First-principles data

Al11 Co4 [P-1, #2] by r2SCAN => energy above hull 75 meV/atom, cohesive energy 4.21 eV/atom, states at Fermi level 0.34 per eV per atom, unenhanced Sommerfeld coefficient 12.2 mJ/(mol K²), density 4.38 g/cm³
Au1 Ca1 La1 Rh1 [Amm2, #38] by r2SCAN => energy above hull 54 meV/atom, cohesive energy 4.50 eV/atom, states at Fermi level 0.53 per eV per atom, unenhanced Sommerfeld coefficient 5.00 mJ/(mol K²), density 8.13 g/cm³, formation energy with spin-orbit coupling -0.785 eV/atom
Ba2 Ge1 Mg4 Sn3 [P-4m2, #115] by r2SCAN => energy above hull 33 meV/atom, cohesive energy 3.00 eV/atom, states at Fermi level 0.27 per eV per atom, unenhanced Sommerfeld coefficient 6.3 mJ/(mol K²), density 4.70 g/cm³, formation energy with spin-orbit coupling -0.543 eV/atom
Ca4 Ge1 In1 N2 [Amm2, #38] by r2SCAN => energy above hull 60 meV/atom, cohesive energy 3.84 eV/atom, states at Fermi level 0.21 per eV per atom, unenhanced Sommerfeld coefficient 4.00 mJ/(mol K²), density 3.77 g/cm³
Ca1 Ga6 Ir4 [I-42m, #121] by r2SCAN => energy above hull 100 meV/atom, cohesive energy 4.81 eV/atom, states at Fermi level 0.53 per eV per atom, unenhanced Sommerfeld coefficient 13.8 mJ/(mol K²), density 10.27 g/cm³, formation energy with spin-orbit coupling -0.473 eV/atom
Ba2MnPt3Sn4 [P-4m2] by r2SCAN => energy above hull 58 meV/atom, cohesive energy 4.49 eV/atom, states at Fermi level 0.45 per eV per atom, unenhanced Sommerfeld coefficient 10.7 mJ/(mol K²), density 9.38 g/cm³, formation energy with spin-orbit coupling -0.730 eV/atom
Cr1 Rh1 Zr2 [P4/mmm, #123] by r2SCAN => energy above hull 86 meV/atom, cohesive energy 5.43 eV/atom, states at Fermi level 0.41 per eV per atom, unenhanced Sommerfeld coefficient 3.84 mJ/(mol K²), density 7.99 g/cm³
AuAsTe [Cm] by r2SCAN+rVV10 => energy above hull 39 meV/atom, cohesive energy 3.14 eV/atom, states at Fermi level 0.26 per eV per atom, unenhanced Sommerfeld coefficient 1.83 mJ/(mol K²), density 9.05 g/cm³, formation energy with spin-orbit coupling -0.017 eV/atom